{"compound": "BN", "space_group": "F-43m", "system": "at 16 GPa", "method": "non-SCC DFTB (tight binding)", "calculated band gap Eg [eV]": 9.38, "lab value": "BN (cubic, F-43m) at ambient pressure: band gap 6.0 eV (uncertainty 0.5 eV, X-ray emission spectra)"}
{"compound": "ErPt2Si2", "space_group": "I4/mmm", "method": "r2SCAN meta-GGA", "remark": "4f levels left out", "calculated band gap Eg [eV]": 0.00}
{"compound": "MgHg2ZnS4", "space_group": "P3m1", "method": "HSE06@PBE", "calculated band gap Eg [eV]": 1.65}
{"compound": "TaB(001) surface", "space_group": "#63", "system": "7.9 Å thick layer", "method": "DFT (PBE)", "calculated band gap Eg [eV]": 0.00, "lab value": "bulk TaB (Cmcm): band gap 0 eV (a metal, no gap)"}